formula	space group	system	functional	lattice thermal conductivity within one 100 nm grain (a) [W/(m K)]	lattice thermal conductivity within one 100 nm grain (b) [W/(m K)]	lattice thermal conductivity within one 100 nm grain (c) [W/(m K)]
MgVO5As	P2_12_12_1, No. 19	600 K	r²SCAN	1.1	1.1	1.5